First-principles data

crystal & symmetry & case & theory & remark & result \\
\hline
cubic hafnium(IV) oxide & - & (111) surface plane, O-terminated, with Hf beneath, from the bulk band edges & r2SCAN & - & VBM depth below vacuum 7.11 eV \\
monoclinic La2NiSnO6 & P21/c, monoclinic & for T = 600 K & r²SCAN+U & - & cubic-to-harmonic force ratio in percent at classical thermal displacements 21; four-phonon share of heat-carrying phonon scattering in per cent 10; coherences' conductivity κC as a percentage of total lattice thermal conductivity 24 \\
monoclinic Cs2ThTe3 & C2/m, monoclinic & - & r²SCAN+rVV10 & - & effective electron mass at 4° to the a* axis 1.0 mₑ; electron effective mass along the b axis 1.2 mₑ; electron mass 4° off the c-axis 1.5 mₑ \\
tetragonal Ba2PdLi3Ga4 & P-4m2, tetragonal & - & HSE12s & - & calculated bandgap energy 0.00 eV \\
orthorhombic Sr2BiSnSe5 & Cmc21, orthorhombic & - & r²SCAN+rVV10 & - & Sr-4d N(EF) per eV per Sr atom 0.039; Bi-6s N(EF) per eV per Bi atom 0.002; Bi-6p N(EF) per eV per Bi atom 0.36; Sn-5s N(EF) per eV per Sn atom 0.24; Sn-5p N(EF) per eV per Sn atom 0.069; Se-4p N(EF) per eV per Se atom 0.10 \\
Zr9S2(001)/NbB(010) stack & - & - & r²SCAN+rVV10 & - & work of separation 4.39 J m-2; shortest nearest-neighbor distance across the interface 2.63 angstrom; contact potential difference -0.430 eV \\
orthorhombic La2Rh3 & Fdd2, orthorhombic & - & r2SCAN & - & ⟨q_Bader⟩(La) 1.36 e; ⟨q_Bader⟩(Rh) -0.91 e \\
La3Sb2Te3 & I4/mmm & - & r²SCAN+rVV10 & - & net magnetic moment μ 0.00 μ_B/atom \\
orthorhombic ZrAuZn2 & Cmcm, orthorhombic & - & r2SCAN & - & atomic volume 16.9 Å^3/atom \\
TaNb6Ir & Pm-3 & - & r2SCAN & - & shortest Nb–Nb bond length 2.57 angstrom; dNN(Nb–Ir) 2.91 angstrom; dNN(Ta–Nb) 2.92 angstrom \\
Au(100)/ZnSb2O6(100) stack & - & - & r²SCAN+rVV10 & this method failed a lab check: work of separation & work of separation 0.869 J m-2 \\
damiaoite (PtIn2) & - & Ga at the In position (Ga_In), substituted fraction x = 1/16 & r²SCAN+SOC & - & substitutional energy 0.19 eV \\